- RhLaGeO in P4/nmm: r2SCAN elastic constant (C11) 178 GPa, elastic constant (C12) 81.4 GPa, elastic constant (C13) 68.0 GPa, elastic constant (C33) 99.0 GPa, elastic constant (C44) 40.5 GPa, elastic constant (C66) 81.8 GPa
- Ti3Cr7La7Ba3O30 in P1: r²SCAN+U elastic constant (C11) 341 GPa, elastic constant (C12) 118 GPa, elastic constant (C13) 118 GPa, elastic constant (C22) 326 GPa, elastic constant (C23) 101 GPa, elastic constant (C33) 331 GPa
- Ga3La in C2/m: r2SCAN elastic constant (C44) 63.4 GPa, elastic constant (C55) 52.1 GPa, elastic constant (C66) 46.9 GPa, elastic constant (C15) 23.6 GPa, elastic constant (C25) -9.1 GPa, elastic constant (C35) 4.5 GPa
- CaMo2O2(PO4)2 in C2/c: r²SCAN+U elastic constant (C46) -8.4 GPa
- Ba3Ag2Te4 in C2/m: r²SCAN+rVV10 elastic constant (C46) 3.6 GPa
- Pt2AgO6 in P-31m: r2SCAN elastic constant (C11) 261 GPa, elastic constant (C12) 128 GPa, elastic constant (C13) 81.4 GPa, elastic constant (C33) 118 GPa, elastic constant (C44) 16.2 GPa, elastic constant (C15) -18.6 GPa
- PtNiSr2 in R3m: r²SCAN+rVV10 elastic constant (C11) 88.8 GPa, elastic constant (C12) 34.0 GPa, elastic constant (C13) 9.0 GPa, elastic constant (C33) 40.6 GPa, elastic constant (C44) 4.9 GPa, elastic constant (C14) 2.1 GPa
- Pd4NbTi in Pmmm: r2SCAN elastic constant (C44) 102 GPa, elastic constant (C55) 51.9 GPa, elastic constant (C66) 111 GPa